DFT results

DFT (PBEsol) predicts that orthorhombic YFeNi₂Pt₂ [Amm2, orthorhombic] has a volume of the conventional unit cell of 181.5 Å³ and a number of formula units Z of 2. PET-MAD-S 1.6 (machine-learned potential) predicts that tetragonal Au₃Cd [I4/mmm, tetragonal] has a volume of the conventional unit cell of 145.9 Å³ and a number of formula units Z of 2.